First-principles data

| Crystal | Symmetry | Functional | Remark | Bulk over shear modulus | Longitudinal sound speed [km/s] | Transverse sound speed [km/s] | Mean sound speed [km/s] | Debye temperature [K] | Minimum lattice thermal conductivity [W/(m K)] |
|---|---|---|---|---|---|---|---|---|---|
| hexagonal Ir3NdB2 | #191 | r2SCAN | metallic, and in good metals electrons carry most of the heat | 2.38 | 5.10 | 2.65 | 2.96 | 369 | 1.0 |